At the DFT-PBEsol level, B3As2Sb [Imm2] shows a unit cell volume of 179.6 Å³ and a number of formula units Z of 2.
According to vdW-DF-cx, tetragonal KNi₂Te₂ [I4/mmm] has a unit cell volume of 231.3 Å³ and a number of atoms in the cell of 10.
At the DFT-r2SCAN level, orthorhombic DyPd₂Si [Pnma] shows a unit cell volume (Z = 4) of 278.9 Å³.
At the DFT-PBEsol level, rhombohedral MgSn [R3̄m] shows a unit cell volume (hexagonal axes) of 141.2 Å³ and a number of atoms in the cell of 6.
At the SevenNet-l3i5 (machine-learned potential) level, tetragonal Gd₃AlO [P4̄m2] shows a unit cell volume (Z = 1) of 109.7 Å³ and a volume per atom of 21.94 Å³.
According to r2SCAN+rVV10, 2H-tin(IV) sulfide [P3̄m1] has a unit cell volume of 69.12 Å³ and a number of atoms in the cell of 3.
At the PET-OMAD-S (machine-learned potential) level, rhombohedral InGaAsBi [R3m] shows a unit cell volume (hexagonal axes) of 358.1 Å³, a number of formula units Z of 3 and a volume per atom of 29.84 Å³.
At the r2SCAN+rVV10 level, monoclinic MgRuO₄ [P2/c] shows a unit cell volume (Z = 2) of 126.8 Å³ and a volume per atom of 10.57 Å³.
According to PET-MAD-S 1.6 (machine-learned potential), wurtzite SiGe has a unit cell volume of 85.63 Å³ and a number of formula units Z of 2.
According to DFT-r2SCAN, AuBSe2 [P3m1] has a unit cell volume (4 atoms) of 81.06 Å³.
At the DFT-r2SCAN level, LiNbAl2 [I4/mmm] shows a unit cell volume of 128.6 Å³ and a number of atoms in the cell of 8.
According to r2SCAN+rVV10, hexagonal Hg₃InAsSCl₄ [P6₃mc] has a unit cell volume (Z = 2) of 551.8 Å³.
At the TM level, trigonal PbHgSSe [P3m1] shows a unit cell volume (Z = 1) of 112.2 Å³.
According to DFT-PBEsol, orthorhombic TaRu₆Al₅ [Cmmm] has a unit cell volume (24 atoms) of 325.9 Å³.
At the PET-OMAD-S (machine-learned potential) level, monoclinic NaLiC₂ [C2] shows a unit cell volume of 361.3 Å³ and a number of formula units Z of 6.
At the r2SCANh level, Ta3N5 [Cmcm] shows a unit cell volume (Z = 4) of 407.0 Å³.